{"compound": "InYSe3", "space_group": "R3m", "method": "r2SCAN+rVV10", "net magnetic moment [μB/formula unit]": 0.00}
{"compound": "Au3RbSe2", "space_group": "P-3m1", "method": "r2SCAN", "net magnetic moment [μB/formula unit]": 0.00}
{"compound": "RhCd7Ag16Ge8Te8Se24", "space_group": "P1", "method": "r2SCAN+rVV10", "net magnetic moment [μB/formula unit]": 0.00}
{"compound": "Hf8CuC4S8", "space_group": "P3m1", "method": "r2SCAN", "net magnetic moment [μB/formula unit]": 0.00}
{"compound": "MnMg4S5", "space_group": "C2/m", "method": "r2SCAN", "net magnetic moment [μB/formula unit]": 0.00}
{"compound": "NaCu3Ru4O12", "space_group": "Im-3", "method": "PBE", "net magnetic moment [μB/formula unit]": 0.00}
{"compound": "AlCoPt", "space_group": "P6_3/mmc", "method": "LDA", "net magnetic moment [μB/formula unit]": 0.43}
{"compound": "CeTl2NaBr6", "space_group": "P2_1/c", "method": "r2SCAN+U", "net magnetic moment [μB/formula unit]": 1.0}
{"compound": "CdAg2SiTe4", "space_group": "Pc", "method": "HSE06+D3", "net magnetic moment [μB/formula unit]": 0.00}
{"compound": "TaNb2TiO8", "space_group": "Pm", "method": "PBE", "remark": "another spin order may be lower", "net magnetic moment [μB/formula unit]": 0.73}
{"compound": "NbFeBa2O6", "space_group": "Fm-3m", "method": "HSE06", "remark": "not the ground state", "net magnetic moment [μB/formula unit]": 5.0}
{"compound": "Fe3LaCa2O9", "space_group": "P-3m1", "method": "PBEsol", "remark": "another spin order may be lower", "net magnetic moment [μB/formula unit]": 9.43}
{"compound": "Al4RhRa", "space_group": "P4/nbm", "method": "r2SCAN", "net magnetic moment [μB/formula unit]": 0.00}
{"compound": "half-Heusler BiNiNd", "method": "LDA+U", "remark": "other calculations of this phase find no net moment", "net magnetic moment [μB/formula unit]": 3.39}
{"compound": "Al6FeGe2", "space_group": "P-62m", "method": "r2SCAN", "net magnetic moment [μB/formula unit]": 0.00}
{"compound": "V5Ba5O14", "space_group": "P-3m1", "method": "r2SCAN", "net magnetic moment [μB/formula unit]": 1.00}
{"compound": "TlOH·H2O", "space_group": "Cmc2_1", "method": "optB86b-vdW", "net magnetic moment [μB/formula unit]": 0.00}
{"compound": "TcNb7Ta7RhO40", "space_group": "Cm", "method": "r2SCANh", "net magnetic moment [μB/formula unit]": 0.00}
{"compound": "Au2MnIn", "space_group": "Fm-3m", "method": "LDA", "net magnetic moment [μB/formula unit]": 3.81}
{"compound": "Pt2CoFe", "space_group": "Fm-3m", "method": "r2SCAN", "remark": "not the ground state", "net magnetic moment [μB/formula unit]": 6.11}
{"compound": "Pt4LuSi2", "space_group": "P4_2/mnm", "method": "PBE", "net magnetic moment [μB/formula unit]": 0.00}
{"compound": "WSc2N4", "space_group": "Fddd", "method": "r2SCAN", "net magnetic moment [μB/formula unit]": 0.00}
{"compound": "MnAlSi", "space_group": "P4/nmm", "method": "MS-B86bl", "net magnetic moment [μB/formula unit]": 1.74}
{"compound": "Cd2TeI2", "space_group": "I-4m2", "method": "r2SCAN+rVV10", "net magnetic moment [μB/formula unit]": 0.00}